First-principles data

Crystal, Symmetry, Theory, Volume of the conventional unit cell (Z = 1) [Å³]
hexagonal Sc3Zr3FeSb2, P-62m, DFT (r2SCAN), 193.3